α-Al2O3, Cl-N pair (Cl(O)–N(O)) | DFT-r2SCAN (remark: Cl_O–N_O(+4) may not be converged; the host may rearrange around Cl_O–N_O(+4)) | metastable (+3/+4) transition level above the valence band: -0.18 eV